* Al$_{8}$N$_{4}$AsP$_{3}$ (Cm), +1.5% [010] uniaxial strain: PET-OMAD-S (machine-learned potential) volume 14.9 Å3/atom